DFT results

antiperovskite Sr3SnO (Pm-3m); MACE-MPA-0+D3(BJ) (machine-learned potential); conventional cell volume (Z = 1) 132.6 Å³
trigonal As2 Cd1 Cu2 Sr1 (P-3m1); r2SCAN; volume of the conventional unit cell 118.7 Å³; number of formula units Z 1; volume per atom 19.78 Å³
cubic Ru2 Si1 V1 (Fm-3m); vdW-DF-cx; unit-cell volume (16 atoms) 203.7 Å³
Rb2HgGa2Cl6 (P-1); r²SCAN+rVV10; unit cell volume 364.9 Å³; number of atoms in the cell 11